Crystal; System; Functional; Remark; Result
a-Ti0.3333O0.6667; Si substitutional on Ti (SiTi); HSE06; "this method failed its lab check; a learned potential made the glass"; SD of the (+1/0) level above EV over sites 0.14 eV
a-Si0.4N0.4O0.2; interstitial F (F_i); HSE06; "this method failed its lab check in oxides; a learned potential made the glass; the carrier often lies away from the defect"; SD of the (0/-1) level above EV over sites 0.29 eV
a-La0.1818Si0.1818O0.6364; interstitial N (N_i); HSE06; "this method failed its lab check; a learned potential made the glass"; "SD of the (-1/-3) level above EV over sites 0.56 eV; SD of the (0/-3) level above EV over sites 0.39 eV"
a-Sc0.4O0.6; Y substitutional on Sc (YSc); HSE06; "this method failed its lab check; a learned potential made the glass; the carrier often lies away from the defect"; "SD of the (+1/0) level above EV over sites 0.16 eV; SD of the (0/-1) level above EV over sites 0.20 eV"
amorphous HfO2; Cl on O's site; HSE06; "this method failed its lab check; a learned potential made the glass; the carrier often lies away from the defect"; "SD of the (+1/0) level above EV over sites 0.51 eV; SD of the (0/-1) level above EV over sites 0.52 eV; SD of the (+1/-1) level above EV over sites 0.50 eV"
a-La0.2Al0.2O0.6; Ge substitutional on Al (GeAl); HSE06; "this method failed its lab check; a learned potential made the glass"; "SD of the (+1/0) level above EV over sites 0.26 eV; SD of the (0/-1) level above EV over sites 0.32 eV; SD of the (+1/-1) level above EV over sites 0.25 eV"
a-Al0.2857Mg0.1429O0.5714; interstitial Li (Li_i); HSE06; "this method failed its lab check; a learned potential made the glass"; SD of the (+1/0) level above EV over sites 0.33 eV
a-Zr0.3333O0.6667; Ba substitutional on Zr (BaZr); HSE06; "this method failed its lab check; a learned potential made the glass"; "SD of the (0/-1) level above EV over sites 0.39 eV; SD of the (-1/-2) level above EV over sites 0.17 eV; SD of the (0/-2) level above EV over sites 0.19 eV"
a-N0.5714Si0.4286; C substitutional on N (CN); HSE06; "this method failed its lab check in oxides; a learned potential made the glass"; "SD of the (+1/0) level above EV over sites 0.95 eV; SD of the (0/-1) level above EV over sites 0.47 eV; SD of the (+1/-1) level above EV over sites 0.62 eV"
a-Si0.3333O0.6667; interstitial Ni (Ni_i); HSE06; "this method failed its lab check; a learned potential made the glass; HSE06 spreads holes too much in silica"; "SD of the (+2/+1) level above EV over sites 0.35 eV; SD of the (+1/0) level above EV over sites 0.48 eV"
a-In0.1429Ga0.1429Zn0.1429O0.5714; Re substitutional on Ga (ReGa); HSE06; "this method failed its lab check; a learned potential made the glass"; "SD of the (+3/+2) level above EV over sites 0.22 eV; SD of the (+2/+1) level above EV over sites 0.61 eV; SD of the (+2/0) level above EV over sites 0.37 eV"